Simulation summary

At the DFT-r2SCAN level, Ba2ZnSi2O7 in #15 shows an electrons per atom (filled shells, Ba 5p) of 5.9, a band centre from the valence band top (filled shells, Ba 5p) of -10.28 eV, an electrons per atom (filled shells, Zn 3d) of 9.9, a band centre from the valence band top (filled shells, Zn 3d) of -3.75 eV, an electrons per atom (filled shells, Si 3p) of 0.9 and a band centre from the valence band top (filled shells, Si 3p) of -3.83 eV.
At the DFT-r2SCAN level, Zr6RhPt in #139 shows an electrons per atom (filled shells, Zr 4d) of 3.1, a band centre from the Fermi level (filled shells, Zr 4d) of -1.64 eV, an electrons per atom (filled shells, Rh 4d) of 8.3, a band centre from the Fermi level (filled shells, Rh 4d) of -2.80 eV, an electrons per atom (filled shells, Pt 5d) of 8.9 and a band centre from the Fermi level (filled shells, Pt 5d) of -4.16 eV.
According to DFT-r2SCAN, FeCo2RhN in #123 has an electrons per atom (filled shells, N 2p) of 4.4 and a band centre from the Fermi level (filled shells, N 2p) of -6.82 eV.
At the r²SCAN+U level, hexagonal holmium manganite in #185 shows an electrons per atom (filled shells, Ho 5d) of 1.2, a band centre from the valence band top (filled shells, Ho 5d) of -3.31 eV, an electrons per atom (filled shells, Mn 3d) of 4.9, a band centre from the valence band top (filled shells, Mn 3d) of -3.16 eV, an electrons per atom (filled shells, O 2p) of 5.0 and a band centre from the valence band top (filled shells, O 2p) of -2.72 eV.
According to DFT-r2SCAN, B2 MnNi has an electrons per atom (filled shells, Mn 3d) of 5.6, a band centre from the Fermi level (filled shells, Mn 3d) of -3.09 eV, an electrons per atom (filled shells, Ni 3d) of 8.8 and a band centre from the Fermi level (filled shells, Ni 3d) of -2.93 eV.
According to r²SCAN+U+rVV10, CaPbMnBr6 in P-31c has an electrons per atom (filled shells, Pb 6s) of 2.0, a band centre from the valence band top (filled shells, Pb 6s) of -6.57 eV, an electrons per atom (filled shells, Pb 6p) of 1.3, an electrons per atom (filled shells, Mn 3d) of 5.2, a band centre from the valence band top (filled shells, Mn 3d) of -3.19 eV and an electrons per atom (filled shells, Br 4p) of 5.6.
At the DFT-r2SCAN level, Ca6In3Al in #11 shows an electrons per atom (filled shells, In 5s) of 1.6, a band centre from the Fermi level (filled shells, In 5s) of -5.26 eV, an electrons per atom (filled shells, In 5p) of 3.1, a band centre from the Fermi level (filled shells, In 5p) of -1.42 eV, an electrons per atom (filled shells, Al 3p) of 3.2 and a band centre from the Fermi level (filled shells, Al 3p) of -1.19 eV.
At the DFT-r2SCAN level, SrMgAu2Al in I-4m2 shows an electrons per atom (filled shells, Au 5d) of 9.7, a band centre from the Fermi level (filled shells, Au 5d) of -5.17 eV, an electrons per atom (filled shells, Al 3p) of 2.8 and a band centre from the Fermi level (filled shells, Al 3p) of -2.98 eV.
According to r²SCAN+rVV10, C14H28N2O6 in #2 has an electrons per atom (filled shells, N 2p) of 3.6 and a band centre from the valence band top (filled shells, N 2p) of -6.64 eV.
At the DFT-r2SCAN level, MoNi12Ga3 in P4/mmm shows an electrons per atom (filled shells, Mo 4d) of 5.3, a band centre from the Fermi level (filled shells, Mo 4d) of -3.90 eV, an electrons per atom (filled shells, Ni 3d) of 8.8, a band centre from the Fermi level (filled shells, Ni 3d) of -2.10 eV, an electrons per atom (filled shells, Ga 4s) of 1.3 and a band centre from the Fermi level (filled shells, Ga 4s) of -7.54 eV.
At the DFT-r2SCAN level, La2Pd4In5 in #69 shows an electrons per atom (filled shells, La 5d) of 2.0, a band centre from the Fermi level (filled shells, La 5d) of -2.03 eV, an electrons per atom (filled shells, La 4f) of 0.1, a band centre from the Fermi level (filled shells, La 4f) of -1.69 eV, an electrons per atom (filled shells, Pd 4d) of 9.3 and a band centre from the Fermi level (filled shells, Pd 4d) of -3.01 eV.
According to DFT-r2SCAN, BaAuZn2Sn in #107 has an electrons per atom (filled shells, Sn 5s) of 1.7, a band centre from the Fermi level (filled shells, Sn 5s) of -7.31 eV, an electrons per atom (filled shells, Sn 5p) of 3.9 and a band centre from the Fermi level (filled shells, Sn 5p) of -2.31 eV.